formula & symmetry & case & method & remark & result \\
\hline
Sr$_{3}$CaPo$_{4}$ & No. 65 & - & r2SCAN shifted to the HSE06 gap + spin-orbit coupling & - & theoretical blueshift of the absorption onset from the bandgap 0.63 eV; direct absorption edge (α = 10 μm⁻¹) 2.55 eV; coefficient of direct absorption for 589 nm light 1.8 per μm; maximum theoretical PV efficiency for a 0.5-micrometer-thick absorber (direct absorption only) 15.0 % \\
CsNi$_{2}$P$_{2}$ & No. 12 & - & r2SCAN meta-GGA & - & Fermi velocity (RMS average) 5.56 10⁵ m/s; ω$_{p}$ (E ∥ a) 4.34 eV; ħω_p,b 3.35 eV; c-axis plasma energy ħω_p 1.54 eV; ratio of the second-smallest to the smallest plasma frequency 3.5 \\
kesterite Ag$_{2}$ZnSiSe$_{4}$ & - & - & r2SCAN meta-GGA & - & magnetic moment per atom 0.0 μB per atom \\
Nb3MoN2 & P3m1 & - & r2SCAN meta-GGA & - & calculated density 8.354 g/cm3; average nearest-neighbour interatomic distance 2.149 Å; lattice parameter a 3.114 Å; cell length c 9.532 Å; average distance from the Nb site to its 3 nearest neighbors 2.162 Å \\
SrAu$_{2}$Al$_{3}$ & No. 191 & - & PET-OMAD-S (machine-learned potential) & - & shear modulus (VRH average) 43.14 GPa; Young's modulus E in the Hill approximation 110.5 GPa; elastic stiffness c11 127.9 GPa; elastic stiffness c12 45.24 GPa; elastic stiffness c13 60.40 GPa; elastic stiffness c33 184.7 GPa \\
RaZnH4 & Pnma & - & r2SCAN shifted to the HSE06 gap & - & refractive index along the a axis at 589 nm 2.02; refractive index at 589 nm for light polarized along b 2.01; refractive index at 589 nm for light polarized along c 2.00 \\
La$_{3}$Hg$_{2}$Sn$_{4}$ & No. 12 & - & PET-OMAD-S (machine-learned potential) & - & bulk modulus 54 GPa \\
MgCd$_{7}$O$_{8}$ & No. 156 & V$_{Mg}$ defect, under the most favorable growth conditions for the defect & r2SCAN with HSE06 band edges & further charges may be stable & formation energy in the -2 charge state with the Fermi level at the valence band maximum 6.52 eV \\